Simulation summary

r2SCAN shifted to the HSE06 gap gives demartinite (potassium hexafluorosilicate) a static refractive index n(0) of 1.39, a clamped-ion dielectric permittivity ε(∞) of 1.92, an index of refraction at 589 nm of 1.39, a birefringence in the long-wavelength limit of 0.004, a refractive-index anisotropy at 589 nm of 0.004 and an Abbe no. of 140. Measurements on K2SiF6 (I1_1 type, Fm-3m) find a refractive index of 1.3391 (at 589 nm).

r2SCAN shifted to the HSE06 gap + spin-orbit coupling predicts that trigonal KMgIrH$_6$ in P312, #149 has a static refractive index n(0) of 1.81, a clamped-ion dielectric permittivity ε(∞) of 3.27, an index of refraction at 589 nm of 1.85, a birefringence in the long-wavelength limit of 0.056, a refractive-index anisotropy at 589 nm of 0.065 and an Abbe no. of 31.

r2SCAN+rVV10 shifted to the HSE06 gap gives Tl2SeI2Br4 in I4/m a static refractive index n(0) of 2.73, a clamped-ion dielectric permittivity ε(∞) of 7.43, an index of refraction at 589 nm of 3.27, a birefringence in the long-wavelength limit of 0.275, a refractive-index anisotropy at 589 nm of 0.741 and a direct optical absorption onset E$_{onset}$ at 1 μm⁻¹ of 2.29 eV.

r2SCAN+rVV10 shifted to the HSE06 gap predicts that trigonal NaAgPuCl$_6$ in P-31c, #163 has a static refractive index n(0) of 1.97, a clamped-ion dielectric permittivity ε(∞) of 3.88, an index of refraction at 589 nm of 2.34, a birefringence in the long-wavelength limit of 0.044, a refractive-index anisotropy at 589 nm of 0.362 and a direct optical absorption onset E$_{onset}$ at 1 μm⁻¹ of 2.04 eV.

r2SCAN+rVV10 shifted to the HSE06 gap predicts that PtBr in R-3m has a static refractive index n(0) of 3.85, a clamped-ion dielectric permittivity ε(∞) of 14.8, an index of refraction at 589 nm of 4.33, a birefringence in the long-wavelength limit of 0.586, a refractive-index anisotropy at 589 nm of 0.288 and a direct optical absorption onset E$_{onset}$ at 1 μm⁻¹ of 1.37 eV.

r2SCAN shifted to the HSE06 gap predicts that orthorhombic Pr$_2$NpO$_6$ in Pnnm, #58 has a static refractive index n(0) of 1.89, a clamped-ion dielectric permittivity ε(∞) of 3.58, an index of refraction at 589 nm of 1.93, a birefringence in the long-wavelength limit of 0.097, a refractive-index anisotropy at 589 nm of 0.102 and an Abbe no. of 36.

r2SCAN+rVV10 shifted to the HSE06 gap predicts that Rb2AcUTe4 in P2/m has a static refractive index n(0) of 2.36, a clamped-ion dielectric permittivity ε(∞) of 5.57, an index of refraction at 589 nm of 2.29, a birefringence in the long-wavelength limit of 0.191, a refractive-index anisotropy at 589 nm of 0.147 and a direct optical absorption onset E$_{onset}$ at 1 μm⁻¹ of 1.44 eV.

r2SCAN+rVV10 shifted to the HSE06 gap gives monoclinic RbKTe$_5$ in Cm, #8 a static refractive index n(0) of 3.65, a clamped-ion dielectric permittivity ε(∞) of 13.4, an index of refraction at 589 nm of 4.02, a birefringence in the long-wavelength limit of 1.312, a refractive-index anisotropy at 589 nm of 3.037 and a direct optical absorption onset E$_{onset}$ at 1 μm⁻¹ of 1.09 eV.

r2SCAN shifted to the HSE06 gap predicts that ZnO in P3m1 has a static refractive index n(0) of 1.95, a clamped-ion dielectric permittivity ε(∞) of 3.80, an index of refraction at 589 nm of 2.06, a birefringence in the long-wavelength limit of 0.007, a refractive-index anisotropy at 589 nm of 0.002 and a direct optical absorption onset E$_{onset}$ at 1 μm⁻¹ of 2.50 eV. Experiment gives ZnO (2H, P63mc) an electronic permittivity of 3.72. Experiment gives ZnO (zincite, P63mc) a refractive index of 2.013 (at 589 nm) and a size of the birefringence of 0.016 (at 589 nm, natural crystal, 99.63% ZnO).

r2SCAN+U+rVV10 shifted to the HSE06 gap gives monoclinic RbTiI$_3$ in C2/m, #12 a static refractive index n(0) of 1.98, a clamped-ion dielectric permittivity ε(∞) of 3.93, an index of refraction at 589 nm of 2.07, a birefringence in the long-wavelength limit of 0.075, a refractive-index anisotropy at 589 nm of 0.148 and a direct optical absorption onset E$_{onset}$ at 1 μm⁻¹ of 2.58 eV.

r2SCAN shifted to the HSE06 gap gives orthorhombic CaCm$_2$H$_8$ in Immm, #71 a static refractive index n(0) of 2.76, a clamped-ion dielectric permittivity ε(∞) of 7.63, an index of refraction at 589 nm of 3.10, a birefringence in the long-wavelength limit of 0.337, a refractive-index anisotropy at 589 nm of 0.378 and a direct optical absorption onset E$_{onset}$ at 1 μm⁻¹ of 1.72 eV.

r2SCAN shifted to the HSE06 gap + spin-orbit coupling predicts that monoclinic CsRb$_3$Zn$_2$Pb$_2$ in Pm, #6 has a static refractive index n(0) of 3.37, a clamped-ion dielectric permittivity ε(∞) of 11.3, an index of refraction at 589 nm of 3.41, a birefringence in the long-wavelength limit of 0.822, a refractive-index anisotropy at 589 nm of 1.720 and a direct optical absorption onset E$_{onset}$ at 1 μm⁻¹ of 0.87 eV.